Computed values

As$_4$S$_3$SiY$_8$ (R$\bar{3}$m) by r²SCAN => band center ε_4p − E$_F$ of occupied As states -3.05 eV, S 3p electron count per atom (filled states) 4.7, band center ε_3p − E$_F$ of occupied S states -5.00 eV
B$_4$CaS$_7$ (Pmn2$_1$), sulfur self-interstitial by r2SCAN with HSE06 band edges => zero-phonon line energy E$_{ZPL}$ for capture of an electron by the defect with charge +1 2.60 eV, lattice relaxation energy for electron capture by the +1 charge state 0.56 eV, average phonon energy ⟨ħω⟩ for electron trapping at a defect of charge +1 46 meV, lower bound to the Huang-Rhys S factor for electron capture at a centre in charge state +1 12.3, classical electron capture barrier ΔE$_b$ (initial charge +1) 1.84 eV, PL peak position for radiative electron capture by the +1 charge state 2.04 eV
ReBe22 (Fd-3m) by r²SCAN => Re phonon band center 160 cm⁻¹, Be phonon band center 509 cm⁻¹
Ba2FeO3Br (P4/nmm) by r2SCAN+U+rVV10 => volume 18.6 Å³/atom
Ag$_3$Ca$_2$Sn (Fmmm) by r²SCAN => absorption cross section per particle volume (C$_{abs}$/V) for a small sphere immersed in water, 400 to 700 nm 29 μm²/μm³, absorption cross section per particle volume (C$_{abs}$/V) for a small sphere immersed in water, 700 to 1350 nm 6.9 μm²/μm³
AuNi$_4$Ti (F$\bar{4}$3m) by r²SCAN => ΔH$_f$ -0.30 eV/atom
2H delafossite AlAuO$_2$ by r²SCAN => per-axis rms displacement of Au atoms from equilibrium at 0 K 0.029 angstrom, per-axis rms displacement of Al atoms from equilibrium at 0 K 0.042 angstrom, per-axis rms displacement of O atoms from equilibrium at 0 K 0.049 angstrom
FeMo$_2$O$_8$Tl (P$\bar{3}$m1) by HSE => largest sphere-integrated Fe moment magnitude 4.08 Bohr magnetons
strontium zirconate (100) (Pm$\bar{3}$m)/Ag$_2$SiS$_3$(001) (P2$_1$/c) junction by r2SCAN+rVV10 with HSE06 band edges => valence band offset (SrZrO$_3$ relative to Ag$_2$SiS$_3$) -0.72 eV, conduction band offset (SrZrO$_3$ relative to Ag$_2$SiS$_3$) 1.62 eV
molybdenum dioxide (010) (P2$_1$/c)/Mg$_2$NF(001) (I4$_1$/amd) junction by r2SCAN+rVV10 (remark: this method failed a lab check: work of separation) => W$_{sep}$ 1.08 J/m2
amorphous Hf37Al33Sc30 oxide by r2SCAN+rVV10 (remark: a learned potential made the glass) => phonon heat capacity C$_v$(500 K) in the harmonic approximation 0.508 J g⁻¹ K⁻¹, phonon heat capacity C$_v$(600 K) in the harmonic approximation 0.528 J g⁻¹ K⁻¹
In5P2As3 (Cm), at 3 GPa by GFN1-xTB (tight binding) (remark: without LO-TO splitting) => ω$_{max}$(Γ) 363 cm⁻¹
Sc8PdCu2 (C2/m), neutral Cu vacancy, 33-atom cell by HISS => density of electronic states g(E) within roughly 0.4 eV on either side of the Fermi level 0.616 states/eV per atom
Ru$_2$Si (I4/mmm) by r²SCAN => absorption cross section per particle volume (C$_{abs}$/V) for a small sphere immersed in water, 400 to 700 nm 10 μm²/μm³, absorption cross section per particle volume (C$_{abs}$/V) for a small sphere immersed in water, 700 to 1350 nm 4.7 μm²/μm³
La$_3$N$_{11}$Si$_6$ (P4bm) by r²SCAN => c$_v$ at 298 K 0.423 J g⁻¹ K⁻¹
CuLaSe$_2$ (P2/m) by r2SCAN+rVV10 => per-axis rms displacement of La atoms from equilibrium at 0 K 0.037 angstrom, per-axis rms displacement of Cu atoms from equilibrium at 0 K 0.054 angstrom, per-axis rms displacement of Se atoms from equilibrium at 0 K 0.043 angstrom
BaCl$_6$LaLi (P$\bar{3}$1c) by r2SCAN+rVV10 => size of the Ba NMR quadrupolar coupling C$_Q$ 3.37 MHz, highest Ba NQR frequency 1.69 MHz, principal EFG component V$_{zz}$ at the La site 3.19 ×10²¹ V/m², asymmetry parameter η of the La EFG tensor 0.00, size of the La NMR quadrupolar coupling C$_Q$ 15.9 MHz, highest La NQR frequency 3.41 MHz
weberite-type O$_7$TaY$_3$ (C222$_1$), gadolinium substitutional on yttrium, 4a site at (-0.03, 0, 0) by r2SCAN with HSE06 band edges (remark: Its formation energy is below zero at every Fermi level, so either the crystal takes up this defect in bulk, or a competing phase that would limit it isn't listed) => zero-phonon line energy E$_{ZPL}$ for capture of a hole by the defect with charge -2 4.05 eV, relaxation energy E$_{rel}$ (hole capture, initial charge -2) 1.02 eV, mean energy of the phonons coupled to hole capture by a centre of charge -2 53 meV, lower bound on the Huang–Rhys factor S for hole capture in charge state -2 19.1, classical hole capture barrier (q = -2) 2.25 eV, free-to-bound emission peak (radiative hole capture, initial q = -2) 3.03 eV
Ba3SrSb2O9 (P-1), Si on Sb's site, site 2i at 0.36 0.69 0.16, in the growth that favours it most by r2SCAN with HSE06 band edges => E$_f$(q = 0, E$_F$ = E$_{VBM}$) 2.32 eV, E$_f$(q = -1, E$_F$ = E$_{VBM}$) 4.30 eV
Ge$_5$Mn$_3$Zn$_2$ (Amm2) by r²SCAN => maximum atomic magnetic moment μ$_{max}$ 3.86 Bohr magnetons, saturation magnetic polarisation J$_s$ 0.00 T, absolute spin polarisation at the Fermi level 2 %, lowest energy among non-FM spin configurations, referenced to FM -70 meV per magnetic atom
Ag$_3$Br$_3$Cl$_2$ (Cm) by HSE => computed lowest direct bandgap 0.25 eV, computed SOC-corrected band gap 0.16 eV, computed direct gap E$_g$,dir with spin-orbit coupling included 0.23 eV
KCuBi2O2Se2 (P-4m2) by HSE => calculated density 7.328 g/cm3, mean nearest-neighbour distance 2.613 angstrom, lattice parameter a 4.082 angstrom, unit-cell edge length c 9.664 angstrom, ⟨d⟩ from the K site to its 8 NNs 2.879 angstrom
Sr7Mn4O13 (P21/c) by r2SCAN+U => mean Bader charge on strontium atoms 1.59 e, mean Bader charge on manganese atoms 1.63 e, mean Bader charge on oxygen atoms -1.36 e
AsIn$_6$P$_3$Sb$_2$ (P3m1) by PET-OMat-S (machine-learned potential) => ΔH$_f$ -0.15 eV/atom